Computed values

Task: estimate the r2SCAN with HSE06 band edges result for Nd on Sn's site in TiSnO4 [I41md] (in the growth that favours it most).
Answer: formation energy with Fermi level in mid gap 2.10 eV

Task: estimate the r2SCAN+rVV10 with HSE06 band edges result for the Se vacancy (V_Se) in monoclinic Na3SiSe4 [P21/c, #14] (site 4e at 0.48 0.15 0.22, in the growth that favours it most) (remark: further charges may be stable; From another starting structure this defect rearranged the whole cell, so a lower form exists, its energies are upper limits, and its levels may be wrong).
Answer: formation energy with Fermi level in mid gap 0.99 eV

Q: What does r2SCAN with HSE06 band edges give for Te on the Se site (Te_Se) in cubic ordered ZnTe0.125Se0.875 [F-43m, #216] (site 4b at 0.5 0.5 0.5, in the growth that favours it most)?
A: The formation energy with Fermi level in mid gap is 0.08 eV.

Q: What does r2SCAN with HSE06 band edges give for the O vacancy (V_O) in orthorhombic barium metaniobate [C2221, #20] (site 8c at -0.0 0.16 0.61, in the growth that favours it most) (remark: further charges may be stable; The perfect crystal gains by a distortion that a defect or a carrier set off in another calculation, so it is probably unstable at 0 K, and these numbers are for the undistorted form)?
A: The formation energy with Fermi level in mid gap is -2.45 eV.